According to r2SCAN, Ni3Si on SiGe(001) has an interfacial energy of 1.04 J m⁻².

At the r2SCAN level, HfSi2/AlP (001) shows an interfacial energy of 0.437 J m⁻².

At the r2SCAN level, K/BeTe (110) shows an interfacial energy of -1.78 J m⁻².

According to r2SCAN, ScAs/InAlP2 (110) has an interfacial energy of 0.71 J m⁻².